Simulation summary

C₁₂H₂₄S₄ (P2₁, #4) / r²SCAN+rVV10 / formation energy: -0.1 eV per atom
MgAg₂P₂S₆ (C2/c, #15) / r2SCAN / formation energy: -0.6 eV per atom
Ba8Zn4N4SbAs2P (Cm) / PET-OMat-S (machine-learned potential) / formation energy: -0.7 eV per atom
V₂WS₂Se₄ (P3m1, #156) / rev-vdW-DF2 / formation energy: -0.8 eV per atom